Calculated properties

[r²SCAN+rVV10] Ba3AgNbS6 in R-3c, No. 167: elastic constant (C11) = 96.9 GPa, elastic constant (C12) = 38.0 GPa, elastic constant (C13) = 31.9 GPa, elastic constant (C33) = 88.2 GPa, elastic constant (C44) = 12.1 GPa, elastic constant (C14) = -3.8 GPa
[MACE-MPA-0 (machine-learned potential)] Ti2Ni2CuAl5 in P4/mbm, (100) surface, 17.4 Å film: surface energy = 1.81 J/m²